With PBEsol, we obtain for SrB2PtO6 [R-3] an optical transition energy (median) of 6.660 eV.

Calculations on MgSb2O6 [C2/m] with PBEsol yield an optical transition energy (median) of 8.051 eV.

With MS2, we obtain for Cd2BiSbO6 [R-3] an optical transition energy (median) of 6.266 eV.

With r²SCAN, we obtain for BaLi2SiS3Se [P1] an optical transition energy (median) of 7.033 eV.

With PBEsol, we obtain for Pb2ZrSnO6 [P4/mmm] an optical transition energy (median) of 5.785 eV.

With r²SCAN, we obtain for CsMgIrCl6 [P312] an optical transition energy (median) of 9.726 eV.